Calculated properties

1. Ru2CuAl6 [C2/c, monoclinic], ε_[010] = -1.5%, uniaxial: AM05 DOS within ~0.4 eV of EF 0.469 states/eV per atom
2. LaSb2 [P4/nmm, tetragonal]: HSE06 DOS within ~0.4 eV of EF 0.568 states/eV per atom
3. TiAl3-type TaPd3, Re dopant on a Pd site (site 2 of 2), dopant: Re, 6.67%: r2SCAN-L DOS within ~0.4 eV of EF 0.554 states/eV per atom
4. Au4LiPd2 [Immm]: r2SCAN DOS within ~0.4 eV of EF 0.323 states/eV per atom, GH 33.46 GPa, Young's modulus (Voigt–Reuss–Hill average) 92.84 GPa, ΔE_mix vs. Immm Au4Li3 and Immm Au4Pd3 -15.67 meV atom⁻¹, polycrystalline Poisson's ratio ν (Hill average) 0.387, longitudinal wave speed cL in a polycrystal 3.502 km/s
5. cubic perovskite SrFeO3 [Pm-3m, cubic], Cd dopant on a Fe site, 1 out of 7: HSE06 DOS within ~0.4 eV of EF 0.070 states/eV per atom, spin polarisation in the vicinity of the Fermi level 99.10 %, M_tot per cell 22 μ_B, maximum local spin moment 3.322 μ_B
6. Cd4Sn2S3Te3 [P3m1]: r2SCAN+rVV10 DOS within ~0.4 eV of EF 0.157 states/eV per atom
7. Hf4PdCu [Cmmm, orthorhombic], neutral Cu monovacancy, 36-site supercell: PBEsol DOS within ~0.4 eV of EF 0.664 states/eV per atom
8. B2 MnRh, parallel spins: PBEsol DOS within ~0.4 eV of EF 0.772 states/eV per atom, spin polarisation in the vicinity of the Fermi level 70.68 %, maximum local spin moment 3.354 μ_B; vs measured: MnRh (tetragonal CuAu (L1_0) type, P4/mmm): ordered moment 2.3 μB (for Mn, 77 K, neutron diffraction)
9. YRh4CuGa2 [P4/mmm, tetragonal]: HSE06 DOS within ~0.4 eV of EF 0.320 states/eV per atom
10. Ca2IrGaO6 [C2/m, monoclinic], Ge dopant on a Ga site, 1 out of 4: PBEsol DOS within ~0.4 eV of EF 0.477 states/eV per atom, spin polarisation in the vicinity of the Fermi level -27.76 %, M_tot per cell 5.8 μ_B, maximum local spin moment 0.665 μ_B
11. Nb12AlSi5C6 [P-62m, hexagonal]: PBEsol DOS within ~0.4 eV of EF 0.397 states/eV per atom
12. Sr2Cu2O5 [Pbam, orthorhombic], ε_[001] = -2%, uniaxial: r2SCAN+D3(BJ) DOS within ~0.4 eV of EF 0.355 states/eV per atom, energy difference ΔE with respect to the unstrained lattice 2.594 meV atom⁻¹, uniaxial stress (tension positive) -3.662 GPa
13. Ca2Pt7GaP3 [I-4m2, tetragonal], neutral Pt monovacancy (site 3 of 4), 26-site supercell: HSE06 DOS within ~0.4 eV of EF 0.278 states/eV per atom
14. Cu2HgGeSe2Te2 [Fmm2, orthorhombic]: r2SCAN DOS within ~0.4 eV of EF 0.145 states/eV per atom
15. WC-type MoN [P-6m2]: HSE06 DOS within ~0.4 eV of EF 0.446 states/eV per atom
16. Ca3Sc2HfAs6 [C2/m]: r2SCAN+SOC DOS within ~0.4 eV of EF 0.418 states/eV per atom
17. Co9InSn2 [P-3m1], on the lattice of Co9AuSn2: PBEsol DOS within ~0.4 eV of EF 1.327 states/eV per atom, spin polarisation in the vicinity of the Fermi level -68.06 %, maximum local spin moment 1.695 μ_B
18. CuAuNiSn2 [P3m1, trigonal]: LAK DOS within ~0.4 eV of EF 0.317 states/eV per atom
19. rock-salt InN: PBEsol (remark: doubtful: the average over energy may be far from the value at the Fermi level itself, and can even change the other way) DOS within ~0.4 eV of EF 0.143 states/eV per atom
20. FeCo3 [Pmmn, orthorhombic], under 7.5 GPa pressure: r2SCAN DOS within ~0.4 eV of EF 0.963 states/eV per atom, spin polarisation in the vicinity of the Fermi level -28.26 %, maximum local spin moment 2.707 μ_B
21. PtGe [Imm2], on the lattice of SnGe: r2SCAN+SOC DOS within ~0.4 eV of EF 0.521 states/eV per atom
22. HfZrNi2Si2Ge2 [Pmm2, orthorhombic], m/n superlattice, m = 1, n = 1: HSE06 DOS within ~0.4 eV of EF 0.442 states/eV per atom
23. VZn7 [Fm-3m], Hf substituting for V, 1 in 4: r2SCAN+rVV10 DOS within ~0.4 eV of EF 0.388 states/eV per atom
24. WMoCu2Al8 [P312, trigonal], In dopant on an Al site (next to 6 Al, 3 Cu and 3 W), 1 out of 24: r2SCAN DOS within ~0.4 eV of EF 0.544 states/eV per atom